Simulation summary

Compound  Space group  Functional  Remark  Result
V3Cr7  C2/m  r2SCAN  -  E above hull 30 meV/atom; cohesion energy 3.81 eV/atom; density of states at the Fermi level 0.66 per eV per atom; band-structure Sommerfeld coefficient γ_band 15.5 mJ/(mol K²); density 6.68 g/cc
Ag₃(O₂)F₂  C2/m, monoclinic  r2SCAN  -  E above hull 104 meV/atom; cohesion energy 2.90 eV/atom; density of states at the Fermi level 0.19 per eV per atom; band-structure Sommerfeld coefficient γ_band 3.08 mJ/(mol K²); density 6.89 g/cc
LiAgAl  P3m1, trigonal  r2SCAN  -  E above hull 7 meV/atom; cohesion energy 2.90 eV/atom; density of states at the Fermi level 0.21 per eV per atom; band-structure Sommerfeld coefficient γ_band 1.50 mJ/(mol K²); density 5.08 g/cc
CaCuSn  P6̄m2, hexagonal  r2SCAN  -  E above hull 29 meV/atom; cohesion energy 3.55 eV/atom; density of states at the Fermi level 0.26 per eV per atom; band-structure Sommerfeld coefficient γ_band 1.86 mJ/(mol K²); density 5.43 g/cc; formation enthalpy with spin-orbit coupling -0.472 eV/atom
La12ZrCo7  R-3  r2SCAN  -  E above hull 117 meV/atom; cohesion energy 4.27 eV/atom; density of states at the Fermi level 0.99 per eV per atom; band-structure Sommerfeld coefficient γ_band 46.6 mJ/(mol K²); density 6.45 g/cc
ScAu₂Al₂  P4/nmm, tetragonal  r2SCAN  -  E above hull 82 meV/atom; cohesion energy 4.23 eV/atom; density of states at the Fermi level 0.46 per eV per atom; band-structure Sommerfeld coefficient γ_band 5.50 mJ/(mol K²); density 8.83 g/cc; formation enthalpy with spin-orbit coupling -0.650 eV/atom
Tb₄PtGa₁₂  Im3̄m, cubic  r2SCAN  4f levels left out  E above hull 0.0 meV/atom; density of states at the Fermi level 0.19 per eV per atom; band-structure Sommerfeld coefficient γ_band 7.7 mJ/(mol K²); density 8.80 g/cc; formation enthalpy with spin-orbit coupling -0.686 eV/atom
Ba₂Ag₃Zn₄Al  P4̄m2, tetragonal  r2SCAN  -  E above hull 75 meV/atom; cohesion energy 2.42 eV/atom; density of states at the Fermi level 0.51 per eV per atom; band-structure Sommerfeld coefficient γ_band 12.1 mJ/(mol K²); density 6.38 g/cc